hexagonal Ba3Pt2InO9 (P63/mmc, No. 194); r2SCAN meta-GGA; total spin magnetic moment with spin-orbit coupling: 0.15 μB per formula unit
rhombohedral AuNb4Te8 (R-3m, No. 166); r2SCAN+rVV10; total spin magnetic moment with spin-orbit coupling: 1.61 μB per formula unit
monoclinic Sr6Bi2AsS (P21/c, No. 14); r2SCAN+rVV10; total spin magnetic moment with spin-orbit coupling: 0.97 μB per formula unit
rhombohedral InNb4Te4Se4 (R3m, No. 160); r2SCAN+rVV10; total spin magnetic moment with spin-orbit coupling: 0.99 μB per formula unit